First-principles data

Task: estimate the r2SCAN+rVV10 result for SrSiF6 (R-3m).
Answer: cell volume (hexagonal axes) 274.1 Å³ and number of formula units Z 3

Task: estimate the r2SCAN+rVV10 result for orthorhombic Na₂SnO₂ (Pbcn).
Answer: cell volume (Z = 8) 642.0 Å³ and volume per atom 16.05 Å³

Task: estimate the r²SCAN result for orthorhombic TiCu₂Zn₄ (Cmmm).
Answer: cell volume 190.8 Å³ and number of atoms in the cell 14

Task: estimate the rev-vdW-DF2 result for rhombohedral CdP₂ (R3m).
Answer: cell volume (hexagonal axes, 9 atoms) 197.0 Å³

Q: What does PBEsol give for orthorhombic Y₂ScNiCu₂Al₃ (Amm2)?
A: The cell volume (Z = 2) is 316.1 Å³ and the volume per atom is 17.56 Å³.

Task: estimate the r²SCAN result for tetragonal Fe₂CN (P-42m).
Answer: cell volume (8 atoms) 85.52 Å³

Q: What does TM give for tetragonal V₂Ir₃Ga (P4/mmm)?
A: The cell volume is 82.03 Å³ and the number of formula units Z is 1.

Q: What does r²SCAN give for orthorhombic TmAu (Cmcm)?
A: The cell volume (8 atoms) is 180.2 Å³.

Task: estimate the r2SCAN+D4 result for orthorhombic PBrCl₈ (Imm2).
Answer: cell volume (Z = 2) 654.8 Å³ and volume per atom 32.74 Å³

Q: What does r²SCAN give for monoclinic Na₂AlScTe₄ (P2/m)?
A: The cell volume (Z = 1) is 225.6 Å³.

Task: estimate the r2SCAN+rVV10 result for trigonal Sr₂Bi₂Te₅ (P-3m1).
Answer: cell volume 323.6 Å³ and number of atoms in the cell 9

Task: estimate the rev-vdW-DF2 result for trigonal Y₃Hf₂N₄ (P-3m1).
Answer: cell volume (Z = 1) 133.7 Å³ and volume per atom 14.86 Å³